Calculated properties

formula  symmetry  case  functional  remark  result
Au6ZnSn  C2/m  -  r2SCAN  -  Bader partial charge averaged over Au sites -0.26 e; Bader partial charge averaged over Zn sites 0.67 e; Bader partial charge averaged over Sn sites 0.87 e
K2TlCd2F7  I4/mmm  -  r2SCAN + SOC  -  spin-splitting energy ΔE (VB) 0.00 meV; linear spin-splitting coefficient for holes 0.00 eV Å; spin splitting of the conduction band 0.00 meV; spin-splitting parameter α of the conduction band 0.00 eV Å
Ti3Fe2In  P4/mmm  -  PBEsol+DMFT  -  largest screened d-shell local moment in the paramagnetic phase 0.173 μ_B; largest instantaneous d-shell magnetic moment 1.690 μ_B; ratio of the quasiparticle effective mass to the band mass 1.246
ScPd3 on ZnS(110)  -  -  r2SCAN  -  interface energy E_int 0.13 J/m²
C15H15NO5  P-1  -  r2SCAN+rVV10  -  heat of formation -0.29 eV per atom
ZrRe2 (01-18)  R-3m  -  r2SCAN  -  surface formation energy 3.00 J/m²
YMgAlSe4  Imma  -  HSE06  -  calculated band-gap energy 1.40 eV
Co2PdSe4  P-1  ordered C2/m structure  PBEsol  -  density of electronic states g(E) within roughly 0.4 eV on either side of the Fermi level 0.671 states/eV per atom
KTaxNb1−xO3 (x = 0.25)/YLuO3 heterostructure, (001) orientation, at the in-plane lattice constant of PrScO3  -  -  a dielectric-dependent hybrid + SOC  this method failed a lab check: barrier for electrons  CBO (YLuO3 − KTa0.25Nb0.75O3) 3.603 eV
La2PdSi2  C2/m  -  HSE06  -  calculated band-gap energy 0.00 eV
ZnAl4As4Se  R3m  -  r2SCAN  signs depend on the cell's orientation  d33 (SHG) 32.5 pm/V; d22 (SHG) -21.2 pm/V; d31 (SHG) -16.7 pm/V
β-tungsten  -  -0.5% uniaxial strain parallel to [110]  MS1  -  strain energy 0.461 meV per atom; uniaxial stress σ (positive in tension) -1.698 GPa
CaLa2MgIr  P4/mmm  Ir-193 Moessbauer spectrometry  r2SCAN  -  isomer shift at Ir nuclei with respect to a metallic Ir absorber 3.27 mm/s
Cs4MnAs2S8 (001)  P-1  terminated by Cs over MnS, from the bulk band edges  r2SCAN+rVV10  -  valence band maximum below the vacuum level 3.89 eV
Ge4SeTe3  P2/c  (110) surface, 10.4 Å film  optB86b-vdW  doubtful: the cells may differ in a second way, such as a distortion that only some of them made, so their differences needn't come from the stated change  surface electron affinity 3.78 eV
Mn2RhGe  P4/mmm  -  PET-OMat-S (machine-learned potential)  -  wavenumber of the lowest-lying optical phonon at the Brillouin zone centre (negative if imaginary) 147.0 cm^-1